Simulation summary

LaRh2O6 (P-31m), (10-10) plane strained biaxially by +2.4%; WC; calculated bandgap 0.00 eV